Simulation summary

With HSE12s, we obtain for AlAuPd<sub>2</sub> (space group P4/mmm) a mean density of states in a window of roughly ±0.2 eV centred on E<sub>F</sub> of 0.244 states/eV per atom and an average Fermi velocity of 10.48 10⁵ m/s.